{"formula": "SnPt₃Se₈", "sg": "C2/m", "case": "neutral interstitial platinum, 24-atom cell, from the pure elements", "xc": "rVV10", "remark": "doubtful: it relaxed to a cell whose proportions differ from the given one's by over 8%", "formation energy [eV]": 1.15}
{"formula": "amorphous SiO₂/largely crystalline HfO₂ with a mixed oxide layer of 75% V and 25% W", "xc": "DFT (r2SCAN)", "remark": "a learned potential made the glass", "added thickness [Å]": 3.806}
{"formula": "CaAgBi", "sg": "P6₃mc", "case": "at 300 K", "xc": "r2SCAN+rVV10", "median free path (heat carriers) [nm]": 21, "median speed (heat carriers) [km/s]": 1.6, "median lifetime (heat carriers) [ps]": 12}
{"formula": "MgHf₂O₅", "sg": "Cmcm", "case": "aluminum incorporated on the hafnium sublattice", "xc": "r2SCAN with HSE06 band edges", "remark": "further charges may be stable", "zero phonon line (electron capture at charge 0) [eV]": 5.02, "relaxation energy (electron capture at charge 0) [eV]": 1.88, "mean phonon energy (electron capture at charge 0) [meV]": 59, "lower bound on the Huang Rhys factor (electron capture at charge 0)": 31.6, "classical barrier to nonradiative capture (electron capture at charge 0) [eV]": 1.32, "emission peak if radiative (electron capture at charge 0) [eV]": 3.15}